Computed values

Q: What does GGA-PBEsol give for cubic SnCs2F6 (Fm-3m)?
A: The volume of the conventional unit cell is 761.9 Å³ and the number of atoms in the cell is 36.

Task: estimate the r²SCAN result for tetragonal AlRe2Si3 (P4mm).
Answer: unit cell volume (Z = 1) 79.44 Å³ and volume per atom 13.24 Å³

Q: What does r²SCAN give for monoclinic BeAs2 (C2/c)?
A: The unit cell volume (Z = 16) is 906.7 Å³.

Q: What does r2SCAN+rVV10 give for orthorhombic GdBa2KSe4 (Cmcm)?
A: The cell volume V (32 atoms) is 1064 Å³.

Q: What does r²SCAN give for monoclinic LiSb3O8 (P21/c)?
A: The unit-cell volume (Z = 4) is 534.2 Å³.

Task: estimate the AM05 result for tetragonal ZnCu2Sc3 (P4/mmm).
Answer: unit cell volume 102.8 Å³, number of formula units Z 1 and volume per atom 17.14 Å³

Q: What does GGA-PBEsol give for PdIn3Bi3 (I4mm)?
A: The volume of the conventional unit cell (Z = 2) is 357.6 Å³.

Q: What does SevenNet-0 (machine-learned potential) give for rhombohedral ordered GaP0.75As0.25 (R-3m)?
A: The unit-cell volume (hexagonal axes) is 417.2 Å³ and the number of atoms in the cell is 24.

Task: estimate the GGA-PBEsol result for tetragonal TlCuSe2 (I-42d).
Answer: unit-cell volume (Z = 4) 402.7 Å³ and volume per atom 25.17 Å³

Task: estimate the SevenNet-0 (machine-learned potential) result for cubic CaO2 (Pa-3).
Answer: conventional cell volume (12 atoms) 161.6 Å³

Task: estimate the r²SCAN result for orthorhombic ZnIrSr (Imma).
Answer: cell volume V 233.6 Å³ and number of formula units Z 4

Task: estimate the Tersoff (force field) result for rhombohedral ordered Ge0.2Si0.8 (R-3m).
Answer: volume of the conventional unit cell (hexagonal axes) 615.5 Å³ and number of atoms in the cell 30

Task: estimate the PET-OMat-S (machine-learned potential) result for trigonal IrRu3 (P-3m1).
Answer: unit cell volume 111.7 Å³ and number of atoms in the cell 8

Task: estimate the r²SCAN result for tetragonal NiBaSi (P4/nmm).
Answer: unit cell volume 163.2 Å³ and number of formula units Z 2

Task: estimate the r²SCAN result for tetragonal RhCr3V4 (P4/mmm).
Answer: cell volume (Z = 1) 103.4 Å³

Task: estimate the r²SCAN result for cubic Pt12Cr3Mn (Im-3m).
Answer: cell volume (Z = 2) 474.1 Å³

Q: What does r2SCAN+rVV10 give for tetragonal Cd3Na2S6 (P-4m2)?
A: The unit cell volume is 268.3 Å³ and the number of formula units Z is 1.

Task: estimate the r2SCAN+D3(BJ) result for In5As4Sb (Imm2).
Answer: unit cell volume (20 atoms) 586.4 Å³ and volume per atom 29.32 Å³

Task: estimate the r²SCAN result for Pt2In14Ga3O8F15 (R-3).
Answer: unit cell volume (hexagonal axes) 2001 Å³, number of formula units Z 3 and volume per atom 15.88 Å³

Q: What does r²SCAN give for cubic InAuHf (F-43m)?
A: The volume of the unit cell is 264.6 Å³ and the number of atoms in the cell is 12.

Task: estimate the HSE result for monoclinic Bi5Y3O4 (C2).
Answer: unit-cell volume 590.9 Å³, number of formula units Z 2 and volume per atom 24.62 Å³

Q: What does GGA-PBEsol give for Zn3CdGe4As6Sb2 (P1)?
A: The unit-cell volume is 391.5 Å³, the number of formula units Z is 1 and the volume per atom is 24.47 Å³.

Q: What does r²SCAN give for CrAu3 (Pm-3m)?
A: The unit cell volume (4 atoms) is 68.52 Å³.

Task: estimate the r²SCAN result for monoclinic AlCa2F8 (C2/m).
Answer: unit cell volume 277.6 Å³ and number of formula units Z 2

Q: What does PET-OMat-S+D3(BJ) (machine-learned potential) give for InGaSe2 (P-3m1)?
A: The cell volume (8 atoms) is 216.0 Å³.

Q: What does GGA-PBEsol give for hexagonal Al4MgSr (P6/mmm)?
A: The unit cell volume is 131.5 Å³ and the number of atoms in the cell is 6.

Q: What does PET-OMAD-S (machine-learned potential) give for Pb2SnNb3O9 (P-3m1)?
A: The unit cell volume (15 atoms) is 197.7 Å³ and the volume per atom is 13.18 Å³.

Task: estimate the PET-OMAD-S (machine-learned potential) result for monoclinic In7GaAs4Bi4 (Pm).
Answer: unit-cell volume (16 atoms) 512.9 Å³

Task: estimate the r²SCAN result for trigonal AuPt2Sr6 (P-31m).
Answer: unit cell volume 349.9 Å³ and number of atoms in the cell 9

Q: What does GGA-PBEsol give for rhombohedral Co3RuNb2 (R-3m)?
A: The volume of the unit cell (hexagonal axes) is 233.0 Å³ and the number of atoms in the cell is 18.

Q: What does r²SCAN give for monoclinic Sn4InCuAu2 (P2/m)?
A: The cell volume V (Z = 1) is 188.6 Å³.

Q: What does GGA-PBEsol give for tetragonal SnCs2GeI6 (P4/m)?
A: The unit cell volume is 428.7 Å³ and the number of formula units Z is 1.